DFT results

| formula | symmetry | method | result |
|---|---|---|---|
| rhombohedral BiFeO3 | #161 | vdW-DF-cx | volume of the unit cell (hexagonal axes) 365.1 Å³; number of atoms in the cell 30 |
| HgMgSeTe | #160 | SevenNet-l3i5+D3(BJ) (machine-learned potential) | volume of the conventional unit cell (hexagonal axes) 372.4 Å³; number of formula units Z 3 |
| Ag8ScZr | #83 | r2SCAN+SOC | unit cell volume 178.2 Å³; number of formula units Z 1 |
| C2HfSi | #156 | r²SCAN | unit cell volume 52.33 Å³; number of formula units Z 1 |